Task: estimate the r2SCAN+rVV10 result for AgGa5S8 (P-42m).
Answer: incompressibility 47 GPa

Q: What does r²SCAN give for the calcium yttrium zirconium oxide CaY2ZrO6 (R3, rhombohedral)?
A: The incompressibility is 141 GPa.

Q: What does r2SCAN+rVV10 give for Ga4SbAs3 (P-43m, cubic)?
A: The incompressibility is 69 GPa.

Q: What does r²SCAN give for the Mg-Ti-Rh compound Mg2TiRh3 (P4/mmm, tetragonal)?
A: The incompressibility is 150 GPa.

Q: What does r²SCAN give for the iron rhodium arsenide Fe3RhAs4 (Pm, monoclinic)?
A: The incompressibility is 93 GPa.

Task: estimate the r2SCAN+U result for NaCoF3 (Cmcm).
Answer: incompressibility 72 GPa

Task: estimate the r²SCAN result for Ni2PtIn (P4/mmm).
Answer: incompressibility 184 GPa

Task: estimate the r²SCAN result for Tm4B6O15 (C2/c, monoclinic).
Answer: incompressibility 174 GPa